Computed values

Within r2SCAN+rVV10, rhombohedral LiCoO2(10-14) covered by cubic SrO(100) is found to have a work of separation of 0.842 J/m², a shortest distance across of 2.06 Å and an interface dipole of -1.32 eV.